Calculated properties

[r2SCAN] CrUS3 (Pnma): Im ε_inter at ħω = 0.5 eV = 8.5, Im ε_inter at ħω = 0.75 eV = 10, Im ε_inter at ħω = 1 eV = 6.3, Im ε_inter at ħω = 1.25 eV = 4.9, Im ε_inter at ħω = 1.5 eV = 5.1, Im ε_inter at ħω = 2 eV = 4.3
[r2SCAN+rVV10] La3Sc2Se7 (C2/m): Im ε_inter at ħω = 0.5 eV = 4.5, Im ε_inter at ħω = 0.75 eV = 5.4, Im ε_inter at ħω = 1 eV = 4.7, Im ε_inter at ħω = 1.25 eV = 2.3, Im ε_inter at ħω = 1.5 eV = 0.70, Im ε_inter at ħω = 2 eV = 0.50
[r2SCAN] Sn2Rh7La3 (R-3m): Im ε_inter at ħω = 3 eV = 15, Im ε_inter at ħω = 5 eV = 7.9
[r2SCAN] ZrPd2In2 (Pmmn): Im ε_inter at ħω = 0.5 eV = 43, Im ε_inter at ħω = 0.75 eV = 35, Im ε_inter at ħω = 1 eV = 27, Im ε_inter at ħω = 1.25 eV = 21, Im ε_inter at ħω = 1.5 eV = 24, Im ε_inter at ħω = 2 eV = 20
[r2SCAN] Zn4GaAl4 (I4/mmm): Im ε_inter at ħω = 0.5 eV = 134, Im ε_inter at ħω = 0.75 eV = 43, Im ε_inter at ħω = 1 eV = 21, Im ε_inter at ħω = 1.25 eV = 13, Im ε_inter at ħω = 1.5 eV = 11, Im ε_inter at ħω = 2 eV = 39
[r2SCAN+rVV10] PtBa3As4 (Immm): Im ε_inter at ħω = 0.5 eV = 7.7, Im ε_inter at ħω = 0.75 eV = 4.2, Im ε_inter at ħω = 1 eV = 4.8, Im ε_inter at ħω = 1.25 eV = 5.6, Im ε_inter at ħω = 1.5 eV = 7.1, Im ε_inter at ħω = 2 eV = 7.9
[r2SCAN] PdSbS (Pca2_1): Im ε_inter at ħω = 3 eV = 17, Im ε_inter at ħω = 5 eV = 6.8
[r2SCAN] PtIrNiHf (Pmmm): Im ε_inter at ħω = 0.5 eV = 16, Im ε_inter at ħω = 0.75 eV = 21, Im ε_inter at ħω = 1 eV = 27, Im ε_inter at ħω = 1.25 eV = 27, Im ε_inter at ħω = 1.5 eV = 23, Im ε_inter at ħω = 2 eV = 24
[r2SCAN] ScZnSi (Pnma): Im ε_inter at ħω = 3 eV = 17, Im ε_inter at ħω = 5 eV = 11
[r2SCAN+rVV10] HgCu2GeTeSe3 (Cm): Im ε_inter at ħω = 0.5 eV = 4.5, Im ε_inter at ħω = 0.75 eV = 4.9, Im ε_inter at ħω = 1 eV = 5.8, Im ε_inter at ħω = 1.25 eV = 7.6, Im ε_inter at ħω = 1.5 eV = 11, Im ε_inter at ħω = 2 eV = 7.2
[r2SCAN] Ra2PtScO6 (Fm-3m): Im ε_inter at ħω = 3 eV = 0.86, Im ε_inter at ħω = 5 eV = 5.9
[r2SCAN] Au6CrMg (P4/mmm): Im ε_inter at ħω = 0.5 eV = 102, Im ε_inter at ħω = 0.75 eV = 52, Im ε_inter at ħω = 1 eV = 31, Im ε_inter at ħω = 1.25 eV = 19, Im ε_inter at ħω = 1.5 eV = 15, Im ε_inter at ħω = 2 eV = 9.9
[r2SCAN] Cu5Sr2Ge3 (Ibam): Im ε_inter at ħω = 0.5 eV = 101, Im ε_inter at ħω = 0.75 eV = 55, Im ε_inter at ħω = 1 eV = 37, Im ε_inter at ħω = 1.25 eV = 24, Im ε_inter at ħω = 1.5 eV = 19, Im ε_inter at ħω = 2 eV = 12
[r2SCAN] AlPt3Ca2Ge4 (P-4m2): Im ε_inter at ħω = 3 eV = 11, Im ε_inter at ħω = 5 eV = 7.0
[r2SCAN+rVV10] Sb3Se2 (R-3m): Im ε_inter at ħω = 0.5 eV = 42, Im ε_inter at ħω = 0.75 eV = 15, Im ε_inter at ħω = 1 eV = 14, Im ε_inter at ħω = 1.25 eV = 14, Im ε_inter at ħω = 1.5 eV = 13, Im ε_inter at ħω = 2 eV = 26
[r2SCAN] Tl2AuMg3La3 (P-62m): Im ε_inter at ħω = 0.5 eV = 48, Im ε_inter at ħω = 0.75 eV = 42, Im ε_inter at ħω = 1 eV = 32, Im ε_inter at ħω = 1.25 eV = 26, Im ε_inter at ħω = 1.5 eV = 24, Im ε_inter at ħω = 2 eV = 21
[r2SCAN] ordered ZrGa0.5Al2.5 (Pbam): Im ε_inter at ħω = 0.5 eV = 49, Im ε_inter at ħω = 0.75 eV = 34, Im ε_inter at ħω = 1 eV = 21, Im ε_inter at ħω = 1.25 eV = 17, Im ε_inter at ħω = 1.5 eV = 13, Im ε_inter at ħω = 2 eV = 12
[r2SCAN+rVV10] La6CaSe8 (Fm-3m): Im ε_inter at ħω = 0.5 eV = 1.2, Im ε_inter at ħω = 0.75 eV = 0.62, Im ε_inter at ħω = 1 eV = 1.5, Im ε_inter at ħω = 1.25 eV = 3.6, Im ε_inter at ħω = 1.5 eV = 1.4, Im ε_inter at ħω = 2 eV = 1.6
[r2SCAN] Pd9Ti2Y (P4/mmm): Im ε_inter at ħω = 3 eV = 30, Im ε_inter at ħω = 5 eV = 7.4
[r2SCAN] SnAg3Ba (Imma): Im ε_inter at ħω = 3 eV = 6.9, Im ε_inter at ħω = 5 eV = 4.5
[r2SCAN] Ru4WSc3 (R-3m): Im ε_inter at ħω = 0.5 eV = 17, Im ε_inter at ħω = 0.75 eV = 19, Im ε_inter at ħω = 1 eV = 16, Im ε_inter at ħω = 1.25 eV = 22, Im ε_inter at ħω = 1.5 eV = 33, Im ε_inter at ħω = 2 eV = 30
[r2SCAN] Au8GeSb2 (C2/m): Im ε_inter at ħω = 3 eV = 8.5, Im ε_inter at ħω = 5 eV = 5.7
[r2SCAN] Ga10Os3Er2 (P4/mbm): Im ε_inter at ħω = 0.5 eV = 45, Im ε_inter at ħω = 0.75 eV = 20, Im ε_inter at ħω = 1 eV = 19, Im ε_inter at ħω = 1.25 eV = 22, Im ε_inter at ħω = 1.5 eV = 17, Im ε_inter at ħω = 2 eV = 16
[r2SCAN+rVV10] Sr3Au2Zn2Sb4 (P-3m1): Im ε_inter at ħω = 3 eV = 17, Im ε_inter at ħω = 5 eV = 8.4
[r2SCAN] ordered Mg0.8Zn0.2Cu (P4/mmm): Im ε_inter at ħω = 3 eV = 6.1, Im ε_inter at ħω = 5 eV = 3.4
[r2SCAN] Ni5Pd4 (I4/mmm): Im ε_inter at ħω = 0.5 eV = 88, Im ε_inter at ħω = 0.75 eV = 49, Im ε_inter at ħω = 1 eV = 38, Im ε_inter at ħω = 1.25 eV = 34, Im ε_inter at ħω = 1.5 eV = 28, Im ε_inter at ħω = 2 eV = 18
[r2SCAN+rVV10] La2Ge2Bi (Cmmm): Im ε_inter at ħω = 0.5 eV = 24, Im ε_inter at ħω = 0.75 eV = 30, Im ε_inter at ħω = 1 eV = 27, Im ε_inter at ħω = 1.25 eV = 27, Im ε_inter at ħω = 1.5 eV = 23, Im ε_inter at ħω = 2 eV = 21
[r2SCAN] Mg4HfPd15 (P4/mmm): Im ε_inter at ħω = 0.5 eV = 103, Im ε_inter at ħω = 0.75 eV = 46, Im ε_inter at ħω = 1 eV = 24, Im ε_inter at ħω = 1.25 eV = 16, Im ε_inter at ħω = 1.5 eV = 16, Im ε_inter at ħω = 2 eV = 20
[r2SCAN] PtRhFe6 (P4/mmm): Im ε_inter at ħω = 0.5 eV = 86, Im ε_inter at ħω = 0.75 eV = 49, Im ε_inter at ħω = 1 eV = 32, Im ε_inter at ħω = 1.25 eV = 28, Im ε_inter at ħω = 1.5 eV = 23, Im ε_inter at ħω = 2 eV = 22
[r2SCAN] CuPdHf2 (P4/mmm): Im ε_inter at ħω = 3 eV = 5.9, Im ε_inter at ħω = 5 eV = 10
[r2SCAN] AlCu4La2Si3 (P-4m2): Im ε_inter at ħω = 0.5 eV = 60, Im ε_inter at ħω = 0.75 eV = 27, Im ε_inter at ħω = 1 eV = 19, Im ε_inter at ħω = 1.25 eV = 14, Im ε_inter at ħω = 1.5 eV = 15, Im ε_inter at ħω = 2 eV = 16
[r2SCAN] Bi3PtPd12 (P4/mmm): Im ε_inter at ħω = 0.5 eV = 87, Im ε_inter at ħω = 0.75 eV = 96, Im ε_inter at ħω = 1 eV = 70, Im ε_inter at ħω = 1.25 eV = 43, Im ε_inter at ħω = 1.5 eV = 34, Im ε_inter at ħω = 2 eV = 32